Computed values

| Crystal | Space group | Functional | Result |
|---|---|---|---|
| monoclinic Pd5Ge | C2/m, no. 12 | DFT-PBEsol | cell volume V (Z = 4) 349.9 Å³ |
| tetragonal InNaTe2 | I-42d, no. 122 | r²SCAN+rVV10 | unit-cell volume 594.6 Å³; number of atoms in the cell 16 |